DFT results

compound; space group; method; remark; result
YAg2F6; C2/m; r2SCAN meta-GGA; elastically unstable; density 4.94 g/cm³
K4YSb3Te8; P4_332; r2SCAN+rVV10; -; "density 4.88 g/cm³; energy above competing phases 26 meV/atom"
Zr4Ir2N; Fd-3m; r2SCAN meta-GGA; -; "density 10.58 g/cm³; energy above competing phases -14 meV/atom; cohesive energy 7.16 eV/atom; states at Fermi level 0.73 per eV per atom"
Sn0.43In0.39Ga0.18O1.71 glass; -; r2SCAN+rVV10; a learned potential made the glass; "density 6.483 g/cm³; Young's modulus 118.951 GPa; mean coordination of the cations 5.576; mean bond length 2.081 Å; formation energy -1.806 eV/atom"
LaYF6; P4_2/m; r2SCAN meta-GGA; -; density 4.87 g/cm³
Ca2Pt4AgSi3; P-4m2; r2SCAN meta-GGA; elastically unstable; density 9.65 g/cm³
CoB2O4; C2/c; r2SCAN+U; -; "density 4.35 g/cm³; energy above competing phases 47 meV/atom"
MgTiPt2; Fm-3m; r2SCAN meta-GGA; -; "density 12.28 g/cm³; energy above competing phases 49 meV/atom; cohesive energy 5.36 eV/atom; states at Fermi level 0.63 per eV per atom"